Calculated properties

Calculations on B$_{5}$Ca$_{3}$La$_{3}$O$_{15}$ (P6$_{3}$mc, No. 186) with r2SCAN meta-GGA yield a B/G of 1.99, a longitudinal wave speed c$_{L}$ of 6.70 km/s, a transverse sound velocity of 3.67 km/s, a Debye-averaged speed of sound of 4.10 km/s, a Debye temperature T$_{D}$ of 536 K and a minimal lattice thermal conductivity (k$_{min}$) of 1.5 W/mK.
With HSE06 hybrid DFT, we obtain for As$_{3}$Ga$_{3}$In$_{2}$Sb$_{2}$(100) surface (Imm2, No. 44) (6.3 Å film) a theoretical E$_{g}$ (direct) of 0.957 eV.
With r2SCAN meta-GGA, we obtain for a random alloy of ScGa$_{0.5}$Ge$_{0.5}$ (Cmcm, No. 63) a volume per atom of 19.5 Å³ per atom.
With r2SCAN meta-GGA, we obtain for Hf$_{6}$RuZn (I4/mmm, No. 139) a Hf 5d projected DOS at the Fermi level (states/eV per Hf atom) of 0.68, a Ru 4d projected DOS at the Fermi level (states/eV per Ru atom) of 0.36 and a Zn 3d projected DOS at the Fermi level (states/eV per Zn atom) of 0.008.
With r2SCAN meta-GGA, we obtain for B$_{4}$Ca$_{3}$H$_{12}$O$_{3}$ (Cmc2$_{1}$, No. 36) a highest polar longitudinal optical phonon frequency of 2496 cm⁻¹.
With HSE06 hybrid DFT, we obtain for the $\mathrm{O_{Sb}}$ defect in CdGaSSb (R3m, No. 160) a (0/1+) thermodynamic transition level above the valence band edge of 0.90 eV and a (0/1+) thermodynamic transition level below the conduction band edge of 0.01 eV.
With MEAM (force field), we obtain for Cu$_{2}$Ni (I4/mmm, No. 139) (-2.4% uniaxial strain along [110], other dimensions held) a frequency of the lowest Γ-point optical mode (negative values denote imaginary frequencies) of 139.2 cm⁻¹.
Calculations on the interface of β-Al$_{1.25}$In$_{0.25}$Ga$_{0.5}$O$_{3}$ with β-Ga$_{2}$O$_{3}$, (001) orientation, at the in-plane lattice constant of β-Ga$_{2}$O$_{3}$ with a dielectric-dependent hybrid+SOC (remark: this method failed a lab check: barrier for holes) yield a hole barrier from β-Al$_{1.25}$In$_{0.25}$Ga$_{0.5}$O$_{3}$ into β-Ga$_{2}$O$_{3}$ of -0.231 eV.
With r2SCAN meta-GGA, we obtain for Cd$_{2}$MgS$_{3}$ (Imm2, No. 44) a splitting of the top two valence bands of 0.00 eV.
Calculations on the interface of β-In0.5Al0.5GaO3 with β-Ga1.75Al0.25O3, (001) orientation, at the in-plane lattice constant of β-Ga1.75Al0.25O3 with a dielectric-dependent hybrid+SOC yield an electron barrier from β-In0.5Al0.5GaO3 into β-Ga1.75Al0.25O3 of 0.269 eV, a theoretical E$_{g}$(β-In0.5Al0.5GaO3) of 4.823 eV and a theoretical E$_{g}$(β-Ga1.75Al0.25O3) of 5.297 eV.
With HSE06 hybrid DFT, we obtain for N on O's site next to interstitial H in monoclinic ZrO2 (P21/c) (remark: N_O–H_i(+6) may not be converged) a μ$_{spin}$(q = +6) of 0 μB.
With r2SCAN+rVV10, we obtain for HgAlTeI (P3m1) a m$_{e}$* in the ab plane of 0.27 mₑ and an effective electron mass in the c direction of 0.53 mₑ.
With r2SCAN+rVV10, we obtain for Si–Ge–Al–O glass (26.4 at.% Si, 4.1 at.% Ge, 3.4 at.% Al and 66.1 at.% O) (remark: a learned potential made the glass) a harmonic specific heat at 500 K of 0.901 J/(g K) and a harmonic specific heat at 600 K of 0.959 J/(g K).
Calculations on Cs$_{2}$H$_{5}$In (P4/mmm, No. 123) (+2% uniaxial strain along [110], other dimensions held) with r2SCAN meta-GGA yield a theoretical energy band gap of 2.00 eV.
With HSE06 hybrid DFT, we obtain for the $\mathrm{Al_{Hf}}$–$\mathrm{Mg_{Hf}}$ complex in HfO$_{4}$Zr (Pc, No. 7) (an ordered alloy) (remark: the host may rearrange around Al_Hf–Mg_Hf(-1)) a metastable (2-/1-) thermodynamic transition level above the valence band edge of 2.06 eV and a metastable (2-/1-) thermodynamic transition level below the conduction band edge of 3.53 eV.
Calculations on AgO$_{6}$SiTe (C2/c, No. 15) with r2SCAN meta-GGA yield a magnitude of m$_{s}$(Ag) with SOC of 0.49 μB.
Calculations on silicon diffusion via vacancies in ThSi2-type Si$_{2}$Y (I4$_{1}$/amd, No. 141) (path: the easiest) with r2SCAN on a learned potential's paths yield an E$_{mig}$ of 0.10 eV.
Calculations on the $\mathrm{F_{O}}$ defect in Li$_{4}$O$_{5}$Se (C2/c, No. 15) (site 8f at 0.18 0.33 0.66) with r2SCAN with HSE06 band edges yield a number of unpaired electrons (q = +1) of 0.00, a number of unpaired electrons (q = 0) of 1 and a number of unpaired electrons (q = -1) of 0.00.
With r2SCAN meta-GGA, we obtain for Cu$_{2}$GeMnS$_{2}$Te$_{2}$ (Fmm2, No. 42) a Mn quadrupolar coupling constant C$_{Q}$ (absolute value) of 32.1 MHz, a highest-frequency Mn NQR line of 9.58 MHz, a principal component of the electric field gradient at the germanium site of -3.64 ×10²¹ V/m², a η$_{Q}$(Ge) of 0.58, a Ge quadrupolar coupling constant C$_{Q}$ (absolute value) of 17.2 MHz and a highest-frequency Ge NQR line of 2.79 MHz.
With r2SCAN meta-GGA, we obtain for Bi$_{3}$Zr$_{5}$ (P6$_{3}$/mcm, No. 193) a μ$_{0M}$ of 0.083 T and a Fermi-level spin polarization of 20 %.
With r2SCAN meta-GGA, we obtain for CrB-type CoTh a theoretical electronic band gap E$_{g}$ with SOC included of 0.00 eV.
Calculations on GeK$_{4}$P$_{4}$Si (I222, No. 23) with ωB97X yield a theoretical E$_{g}$ (direct) of 6.617 eV.
With r2SCAN+D4, we obtain for Ca5(PO4)3F (P63/m) an elastic stiffness constant C$_{33}$ of 200 GPa, an elastic stiffness constant C$_{44}$ of 34.9 GPa and an elastic stiffness constant C$_{66}$ of 52.6 GPa. In experiments on it, the C33 is 178 GPa (apatite), the C44 is 43.7 GPa (fluoroapatite, single crystal, fitted to leaky surface wave velocities, line-focus acoustic microscopy) and the C66 is 49.5 GPa (fluorapatite, single crystal, 298 K, natural crystal, ultrasonic pulse superposition).
With r2SCAN meta-GGA, we obtain for Co$_{2}$CsSe$_{2}$ (I4/mmm, No. 139) an energy above the ground-state hull of 68 meV per atom, an energy of cohesion of 3.65 eV/atom and a density of 5.81 g/cm^3.
Calculations on Cu$_{3}$O$_{18}$Sc$_{2}$Se$_{6}$ (P2$_{1}$/c, No. 14) with r2SCAN+U yield a principal component of the electric field gradient at the scandium site of 2.04 ×10²¹ V/m², a η$_{Q}$(Sc) of 0.22, a Sc quadrupolar coupling constant C$_{Q}$ (absolute value) of 10.9 MHz and a highest-frequency Sc NQR line of 2.32 MHz.
With HSE06+SOC, we obtain for holes in F$_{8}$Na$_{3}$Ta (C2/c, No. 15) (remark: The holes are so heavy that they may hop rather than move in bands, which the calculation assumes) a thermopower S with 1e+18 carriers/cm³ at 600 K of 829 μV K⁻¹, a thermopower S with 1e+19 carriers/cm³ at 600 K of 631 μV K⁻¹, a thermopower S with 1e+20 carriers/cm³ at 600 K of 432 μV K⁻¹ and a thermopower S with 1e+21 carriers/cm³ at 600 K of 232 μV K⁻¹.
With r2SCAN meta-GGA, we obtain for B2 InPd a bulk modulus B of 134 GPa.
With DFT-LDA, we obtain for Ba2PbSrO4 (Cmmm) (remark: doubtful) a m$_{h}$* (harmonic average over directions) of 0.893 mₑ.
Calculations on NiPtRhZr (Pmmm, No. 47) with r2SCAN+SOC yield an orbital magnetic moment of platinum with spins along the a axis of 0.026 μB.
With r2SCAN meta-GGA, we obtain for N$_{2}$SiTi$_{3}$ (P6$_{3}$/mmc, No. 194) a density of 4.89 g/cm^3, an energy above the convex hull of competing phases of 42 meV per atom, an energy of cohesion of 6.23 eV/atom and a total DOS at the Fermi energy of 0.39 per eV per atom.
Calculations on HfMgSb (P4/nmm, No. 129) with HSE06 hybrid DFT yield an elastic stiffness constant C$_{33}$ of 165.0 GPa, an elastic stiffness constant C$_{44}$ of 38.13 GPa, a ν$_{VRH}$ of 0.256, a longitudinal acoustic velocity (polycrystalline average) of 4.205 km/s, a transverse wave speed c$_{T}$ in a polycrystalline solid of 2.407 km/s and an elastic Debye temperature θ$_{D}$ of 281.1 K.
With HSE06 hybrid DFT, we obtain for the $\mathrm{v_{Cu}}$ defect in BaCuScSeTe$_{2}$ (Cmcm, No. 63) a (1-/0) thermodynamic transition level above the valence band edge of 0.01 eV and a (1-/0) thermodynamic transition level below the conduction band edge of 1.00 eV.